| Formula | Space group | Functional | Formation energy [eV per atom] |
|---|---|---|---|
| Zn3In2Se6 | R3 | r2SCAN+rVV10 | -0.75 |